In3GaPSb3 (Pm) by r2SCAN => smallest first-neighbour distance of phosphorus 2.451 Å, first-shell P bond distance (max.) 2.666 Å